Calculated properties

InZnYLa (space group #216) | r²SCAN | unscreened free-carrier plasma energy ħω_p: 3.22 eV | lowest volume plasmon energy Ep: 11.93 eV | solar absorptance αs (opaque): 43 % | daylight transmittance of a 10 nm film: 20 % | average interband ε₂ between 800 and 2500 nm: 30
Al6ZnTi (space group #123) | r²SCAN | unscreened free-carrier plasma energy ħω_p: 4.72 eV | unscreened plasma energy (minimum over polarisation directions): 4.53 eV | lowest volume plasmon energy Ep: 16.14 eV | plasmonic quality factor −ε1/ε2 at 633 nm: 0.26 | solar absorptance αs (opaque): 29 % | daylight transmittance of a 10 nm film: 9 %